DFT results

r2SCAN+rVV10 predicts that K2ZnSnTe4 (space group I-42m) has a 3p-projected electron count per K site in the occupied bands of 6.0, a K 3p-band center vs. VBM (occupied states) of -13.87 eV, a 3d-projected electron count per Zn site in the occupied bands of 10, a Zn 3d-band center vs. VBM (occupied states) of -6.46 eV, a 5s-projected electron count per Sn site in the occupied bands of 1.4 and a Sn 5s-band center vs. VBM (occupied states) of -7.62 eV.
r²SCAN gives BaRh4Si4 (space group I4/m) a 5p-projected electron count per Ba site in the occupied bands of 6.0, an occupied Ba 5p band center relative to the Fermi level of -13.56 eV, a 4d-projected electron count per Rh site in the occupied bands of 8.4, an occupied Rh 4d band center relative to the Fermi level of -3.18 eV, a 3p-projected electron count per Si site in the occupied bands of 2.8 and an occupied Si 3p band center relative to the Fermi level of -3.99 eV.
r2SCAN+rVV10 gives Cs2CdI2Cl2 (space group I4/mmm, no. 139) a 3p-projected electron count per Cl site in the occupied bands of 5.7 and a Cl 3p-band center vs. VBM (occupied states) of -1.80 eV.
r²SCAN gives Ca2MgPt2 (space group C2/c, no. 15) a 5d-projected electron count per Pt site in the occupied bands of 9.4 and an occupied Pt 5d band center relative to the Fermi level of -3.13 eV.
r²SCAN gives Zr10RhSnSb4 (space group I422, no. 97) a 4d-projected electron count per Zr site in the occupied bands of 3.2, an occupied Zr 4d band center relative to the Fermi level of -1.69 eV, a 4d-projected electron count per Rh site in the occupied bands of 8.2, an occupied Rh 4d band center relative to the Fermi level of -2.77 eV, a 5s-projected electron count per Sn site in the occupied bands of 1.3 and an occupied Sn 5s band center relative to the Fermi level of -8.34 eV.
r²SCAN predicts that CaAu4Cd2 (space group I4/mmm, no. 139) has a 5d-projected electron count per Au site in the occupied bands of 9.8, an occupied Au 5d band center relative to the Fermi level of -4.60 eV, a 4d-projected electron count per Cd site in the occupied bands of 10 and an occupied Cd 4d band center relative to the Fermi level of -9.40 eV.
r²SCAN predicts that Y11Zn4Al9 (space group Cmmm, no. 65) has a 4d-projected electron count per Y site in the occupied bands of 2.3, an occupied Y 4d band center relative to the Fermi level of -1.93 eV, a 3d-projected electron count per Zn site in the occupied bands of 9.9, an occupied Zn 3d band center relative to the Fermi level of -7.56 eV, a 3p-projected electron count per Al site in the occupied bands of 2.4 and an occupied Al 3p band center relative to the Fermi level of -2.18 eV.
r²SCAN gives NiIrZn (space group C2/m, no. 12) a 3d-projected electron count per Ni site in the occupied bands of 8.9, an occupied Ni 3d band center relative to the Fermi level of -1.77 eV, a 5d-projected electron count per Ir site in the occupied bands of 8.2, an occupied Ir 5d band center relative to the Fermi level of -3.38 eV, a 3d-projected electron count per Zn site in the occupied bands of 10 and an occupied Zn 3d band center relative to the Fermi level of -7.57 eV.